[our DFT code (r²SCAN)] SnS with 10^17.5 lithium dopant atoms per cubic centimetre, synthesized at 450 °C with the anion share set to 1 (remark: in holes, at the solubility limit): log₁₀(doping limit/cm⁻³) = 20.45
[our DFT code (r²SCAN)] GaSb, doped with 10^16.2 cm⁻³ Be, grown at 700 °C with anion share 0.6 (remark: in holes, at the solubility limit): log₁₀(doping limit/cm⁻³) = 20.46
[VASP (PBEsol with hybrid band edges)] GeSi:Ga (30% Si, N_Ga = 10^20.35 cm⁻³, T_growth = 900 °C) (remark: in holes, at the solubility limit): log₁₀(doping limit/cm⁻³) = 20.46
[our DFT code (r²SCAN)] GaP with 38% GaAs, doped with 10^19.3 cm⁻³ Be, grown at 720 °C with anion share 0.5 and 10^−1 bar of hydrogen, annealed at 550 °C (remark: in holes, at the solubility limit): log₁₀(doping limit/cm⁻³) = 20.11
[our DFT code (r²SCAN)] ZnTe, doped with 10^16.9 cm⁻³ As, grown at 700 °C with anion share 0.5 (remark: in holes, at the solubility limit): log₁₀(doping limit/cm⁻³) = 19.79
[our DFT code (r²SCAN)] GaAs with 15% GaP, doped with 10^19.24 cm⁻³ Mg, grown at 1000 °C with anion share 0.8 and 10^−2 bar of hydrogen, annealed at 500 °C (remark: in holes, at the solubility limit): log₁₀(doping limit/cm⁻³) = 19.63
[VASP (PBEsol)] CdTe, doped with 10^16.9 cm⁻³ P, grown at 650 °C with anion share 1 (remark: in holes, at the solubility limit): log₁₀(doping limit/cm⁻³) = 17.52
[VASP (PBEsol with hybrid band edges)] boron-doped diamond (C) with [B] = 10^18.5 cm⁻³ grown at 1700 °C (remark: in holes, at the solubility limit): log₁₀(doping limit/cm⁻³) = 17.76
[VASP (PBEsol with hybrid band edges)] Al/Ge co-doped 4H-SiC (N_Al = 10^18.1 cm⁻³, N_Ge = 10^19.8 cm⁻³, T_growth = 1525 °C, anion share = 0.5) (remark: in holes, at the solubility limit): log₁₀(doping limit/cm⁻³) = 16.77
[VASP (PBEsol with hybrid band edges)] Si with 10% Ge, doped with 10^19.55 cm⁻³ B, grown at 900 °C (remark: in holes, at the solubility limit): log₁₀(doping limit/cm⁻³) = 19.35
[VASP (PBEsol with hybrid band edges)] aluminum-doped silicon grown at 700 °C with a dopant concentration of 10^18 cm⁻³ (remark: in holes, at the solubility limit): log₁₀(doping limit/cm⁻³) = 18.14
[VASP (PBEsol with hybrid band edges)] SnO with 10^17 thallium dopant atoms per cubic centimetre, synthesized at 300 °C with the anion share set to 1 (remark: in holes, at the solubility limit): log₁₀(doping limit/cm⁻³) = 18.26